We ran HISS on neutral interstitial H in CaNbSi2O7 in C2 (33-atom supercell) and found that its density of states within about 0.4 eV of the Fermi level is 0.247 states/eV per atom.